DFT results

HSE06 predicts that ScAuSe2 in R-3m has a unit cell volume (hexagonal axes, Z = 3) of 317.1 Å³ and a volume per atom of 26.43 Å³.